cubic ZrBaO$_3$ was studied in CHGNet 0.3.0+D3(BJ) (machine-learned potential), where its volume of the unit cell (Z = 1) equals 75.75 Å³.